DFT results

Ag2PbSbI in No. 156; DFT-LDA; conventional cell volume (Z = 1) 138.3 Å³
Mg2CdZnSe4 in Cm; MACE-MPA-0 (machine-learned potential); volume of the conventional unit cell 432.8 Å³; number of atoms in the cell 16; volume per atom 27.05 Å³
Cu2HgSiSe4 in No. 121; PET-OMAD-S (machine-learned potential); unit cell volume 352.2 Å³; number of atoms in the cell 16; volume per atom 22.01 Å³
Mg2Pt3Zn3 in No. 38; PET-MAD-S 1.6 (machine-learned potential); conventional cell volume (Z = 2) 245.8 Å³; volume per atom 15.36 Å³